Calculated properties

CuGeAsS [R3m], (11-20) facet, 9.6 Å slab by HSE12s => computed electronic band gap 0.9 eV
C<sub>2</sub>N<sub>4</sub>O<sub>4</sub>Te<sub>3</sub> [C2/c], under uniaxial strain of +3% in the [100] direction, other dimensions fixed by HSE06+D3 => computed electronic band gap 1.3 eV
Sc<sub>3</sub>Fe<sub>7</sub>Cu<sub>2</sub> [R-3m] by DFT-r2SCAN => computed electronic band gap 0.0 eV
Ag<sub>4</sub>AsSe<sub>4</sub>Cl [P2<sub>1</sub>] by DFT-HSE06 => computed electronic band gap 1.4 eV
UGe<sub>3</sub> [Pm-3m] by DFT-HSE06 => computed electronic band gap 0.0 eV; vs observed: band gap = 0 eV (a metal, no gap)
TlAlPo2 [I4/mcm], +1.5% biaxial strain in the (001) plane by HSEsol => computed electronic band gap 0.7 eV
NaLiSn<sub>2</sub>Se<sub>4</sub> [Fmm2] by DFT-HSE06 => computed electronic band gap 0.0 eV
Ti4MoSi3 [Cmmm] by DFT-r2SCAN => computed electronic band gap 0.0 eV
AgZnGaTe<sub>3</sub> [I-42d] by DFT-HSE06 => computed electronic band gap 1.4 eV
Mn5ZnGa2 [I4/mmm], (100) surface, 9.4 Å film by HSE12 => computed electronic band gap 0.0 eV
Ba2GeS4 [Ama2], on the lattice of Ba2SiS4 by DFT-HSE06 => computed electronic band gap 3.7 eV
Ba<sub>3</sub>As<sub>2</sub>O<sub>8</sub> [R-3m] by r²SCAN+D3(BJ) => computed electronic band gap 5.2 eV